Computed values

Compound & Space group & Case & Functional & Result \\
\hline
CaRu2SiP & #107 & on the lattice of SrRu2SiP & r²SCAN & mean NN distance 2.531 Å; average of the 22 shortest interatomic distances from the Ca site 3.509 Å \\
As2OS2 & P1 & sheet, 1 layer & HSE06+D3 & mean NN distance 2.072 Å; thickness d from the bottommost to the topmost atom 3.157 Å; cell length a 4.511 Å; length of lattice vector b 9.485 Å \\
NbRuSi & #187 & +3% biaxial strain in the (10-10) plane, other dimensions held & r²SCAN & mean NN distance 2.568 Å; smallest first-neighbour distance of ruthenium 2.434 Å; distance from ruthenium to the furthest atom in its first coordination sphere 2.468 Å \\
(001) PtCu8 surface & #139 & 7.3 Å film & r²SCAN & mean NN distance 2.495 Å; slab thickness d between the centres of the outermost atoms 5.498 Å; smallest interatomic separation 2.482 Å \\
Ga4PSb3 & R3m & on the lattice of Ga4PAs3 & r²SCAN & mean NN distance 2.395 Å; average of the 4 shortest interatomic distances from the Sb site 2.468 Å \\
In2Ga2AsBi3 & #25 & on the lattice of In2Ga2AsSb3 & r²SCAN & mean NN distance 2.650 Å; average of the 4 shortest interatomic distances from the Bi site 2.747 Å \\
YScInAl & F-43m & (110) surface, 10.0 Å film & r²SCAN & mean NN distance 3.045 Å; slab thickness d between the centres of the outermost atoms 8.010 Å; smallest interatomic separation 3.013 Å \\